At the r2SCAN level, the Fe-Ni-Pt compound FeNi2Pt2 (space group Cmmm, #65) shows a cell volume V of 258.6 Å³ and a number of atoms in the cell of 20. At the vdW-DF-cx level, MoTe2 (space group P-62c) shows a volume of the unit cell of 1095 Å³, a number of atoms in the cell of 42 and a volume per atom of 26.08 Å³. At the r²SCAN+rVV10 level, Ag3BiTe3 (silver bismuth telluride) (space group R-3, #148) shows a volume of the unit cell (hexagonal axes) of 1170 Å³ and a number of atoms in the cell of 42. According to PBE, IrCo2Ni (space group P3m1) has a cell volume V (Z = 2) of 97.05 Å³. According to HSE06, C8NbSi2Ti4V (space group Pm, #6) has a cell volume V of 194.2 Å³ and a number of formula units Z of 1. According to r2SCAN, K3MoBr6 (space group Fm-3m) has a volume of the unit cell (40 atoms) of 1440 Å³. At the LDA level, Ga2CS (space group I-42d) shows a volume of the unit cell of 250.7 Å³ and a number of atoms in the cell of 16. At the PBEsol level, beta-molybdenum diboride shows a cell volume V (hexagonal axes, Z = 6) of 162.4 Å³. According to PET-OMat-S (machine-learned potential), the Zn-Cu-In compound ZnCu4In (space group F-43m, #216) has a cell volume V of 340.3 Å³ and a number of formula units Z of 4. At the PBEsol level, Ge2Li4OS5 (space group Cm, #8) shows a unit cell volume of 426.8 Å³ and a number of formula units Z of 2. At the r²SCAN+rVV10 level, CaPt4O5 (space group I4/m) shows a conventional cell volume of 279.6 Å³, a number of formula units Z of 2 and a volume per atom of 13.98 Å³. According to WC, F5Hf2O (space group Immm, #71) has a unit cell volume (16 atoms) of 272.6 Å³. According to r²SCAN+D3(BJ), C6H5FN2 (space group P-1, #2) has a cell volume V (Z = 2) of 280.2 Å³. At the r²SCAN+U level, As2MnO6 (space group P6_3/mcm, #193) shows a cell volume V (36 atoms) of 381.2 Å³. At the PET-MAD-S 1.6 (machine-learned potential) level, In3P2As (space group I4/mmm) shows a conventional cell volume (12 atoms) of 257.6 Å³. At the AM05 level, Ag3IBr2 (space group P-3m1) shows a cell volume of 147.5 Å³ and a number of formula units Z of 1.